magnesium cerium ruthenium phosphide MgCeRu2P2 in P-3m1, No. 164; PET-OMat-S (machine-learned potential); elastic tensor component C44: 65.81 GPa; Poisson's ratio νH in the Hill approximation: 0.270; polycrystalline longitudinal elastic wave velocity vl: 5.591 km s⁻¹; transverse sound velocity vt of the polycrystalline aggregate: 3.138 km s⁻¹; Debye temperature from elastic constants: 407.6 K
intermetallic SrLa3Zn2 in P4/mmm, No. 123; PET-OMAD-S (machine-learned potential); elastic tensor component C44: 18.83 GPa; Poisson's ratio νH in the Hill approximation: 0.296; polycrystalline longitudinal elastic wave velocity vl: 2.833 km s⁻¹; transverse sound velocity vt of the polycrystalline aggregate: 1.524 km s⁻¹; Debye temperature from elastic constants: 161.6 K
manganese germanide Mn5Ge in P-3m1, No. 164; PET-OMat-S (machine-learned potential); elastic tensor component C44: 61.43 GPa; Poisson's ratio νH in the Hill approximation: 0.290; polycrystalline longitudinal elastic wave velocity vl: 5.338 km s⁻¹; transverse sound velocity vt of the polycrystalline aggregate: 2.904 km s⁻¹; Debye temperature from elastic constants: 425.0 K
MgRuNi2C in P4/mmm; MACE-MPA-0 (machine-learned potential); elastic tensor component C44: 56.61 GPa; Poisson's ratio νH in the Hill approximation: 0.322; polycrystalline longitudinal elastic wave velocity vl: 6.096 km s⁻¹; transverse sound velocity vt of the polycrystalline aggregate: 3.121 km s⁻¹; Debye temperature from elastic constants: 457.7 K
intermetallic HfAuSn in F-43m, No. 216; DFT (LDA); elastic tensor component C44: 31.37 GPa; Poisson's ratio νH in the Hill approximation: 0.409; polycrystalline longitudinal elastic wave velocity vl: 3.682 km s⁻¹; transverse sound velocity vt of the polycrystalline aggregate: 1.445 km s⁻¹; Debye temperature from elastic constants: 175.3 K
HgPbSTe in R3m, No. 160; SevenNet-0 (machine-learned potential); elastic tensor component C44: 2.22 GPa; Poisson's ratio νH in the Hill approximation: 0.404
LuOSe2Te in P4/nmm, No. 129; MACE-MPA-0 (machine-learned potential); elastic tensor component C44: 8.20 GPa; Poisson's ratio νH in the Hill approximation: 0.315; polycrystalline longitudinal elastic wave velocity vl: 3.104 km s⁻¹; transverse sound velocity vt of the polycrystalline aggregate: 1.614 km s⁻¹; Debye temperature from elastic constants: 189.3 K
CaRh2O6 in P-31m; MACE-MPA-0 (machine-learned potential); elastic tensor component C44: 30.96 GPa; Poisson's ratio νH in the Hill approximation: 0.323; polycrystalline longitudinal elastic wave velocity vl: 5.457 km s⁻¹; transverse sound velocity vt of the polycrystalline aggregate: 2.791 km s⁻¹; Debye temperature from elastic constants: 393.6 K
hexagonal Pd2Si; DFT-PBEsol; elastic tensor component C44: 109.6 GPa
potassium sodium aluminum germanide KNaAl2Ge2 in P4mm, No. 99; PET-OMAD-S (machine-learned potential); elastic tensor component C44: 13.60 GPa; Poisson's ratio νH in the Hill approximation: 0.227
As2Ga6P3Sb in P-4m2, No. 115; PET-MAD-S 1.6 (machine-learned potential); elastic tensor component C44: 54.08 GPa; Poisson's ratio νH in the Hill approximation: 0.240; HV (empirical estimate): 6.326 GPa; polycrystalline longitudinal elastic wave velocity vl: 5.034 km s⁻¹; transverse sound velocity vt of the polycrystalline aggregate: 2.944 km s⁻¹; Debye temperature from elastic constants: 344.7 K
scandium indium antimonide Sc2InSb in R-3m, No. 166; MACE-MPA-0 (machine-learned potential); elastic tensor component C44: 41.59 GPa; Poisson's ratio νH in the Hill approximation: 0.307; polycrystalline longitudinal elastic wave velocity vl: 3.850 km s⁻¹; transverse sound velocity vt of the polycrystalline aggregate: 2.030 km s⁻¹; Debye temperature from elastic constants: 229.0 K
Al3GaP3Sb in R3m, No. 160; MACE-MPA-0 (machine-learned potential); elastic tensor component C44: 35.72 GPa; Poisson's ratio νH in the Hill approximation: 0.289; HV (empirical estimate): 6.077 GPa; polycrystalline longitudinal elastic wave velocity vl: 6.367 km s⁻¹; transverse sound velocity vt of the polycrystalline aggregate: 3.470 km s⁻¹; Debye temperature from elastic constants: 407.0 K
CSi in P-4m2, No. 115; PET-OMat-S (machine-learned potential) (remark: doubtful: the cell is unstable against strain in DFT); elastic tensor component C44: 104.9 GPa; Poisson's ratio νH in the Hill approximation: 0.248; HV (empirical estimate): 15.38 GPa; polycrystalline longitudinal elastic wave velocity vl: 9.916 km s⁻¹; transverse sound velocity vt of the polycrystalline aggregate: 5.741 km s⁻¹; Debye temperature from elastic constants: 859.0 K; vs lab value: CSi (3C, F-43m): Debye temperature 1200 K; CSi (P63mc): longitudinal speed of sound 12.03 km/s (ceramic, pressureless sintered Regular Hexoloy, residual porosity, density 3.152 g/cm3, ultrasonic); CSi (phase not stated): Poisson's ratio 0.16 (engineering ceramic), transverse speed of sound 7.52 km/s (ceramic, 293 K, sintered); CSi (α, P63mc): Vickers hardness 2400 kgf/mm² (pressureless-sintered dense commercial ceramic)
Rb3SeTe3V in R3m, No. 160, using the Rb3NbSeTe3 cell parameters; PET-OMat-S (machine-learned potential); elastic tensor component C44: 6.61 GPa; Poisson's ratio νH in the Hill approximation: 0.254; polycrystalline longitudinal elastic wave velocity vl: 2.139 km s⁻¹; transverse sound velocity vt of the polycrystalline aggregate: 1.228 km s⁻¹; Debye temperature from elastic constants: 115.3 K
ytterbium palladium gold antimonide Yb2PdAuSb2 in P-4m2, No. 115; DFT (r2SCAN); elastic tensor component C44: 36.87 GPa; Poisson's ratio νH in the Hill approximation: 0.309; polycrystalline longitudinal elastic wave velocity vl: 3.494 km s⁻¹; transverse sound velocity vt of the polycrystalline aggregate: 1.837 km s⁻¹; Debye temperature from elastic constants: 210.6 K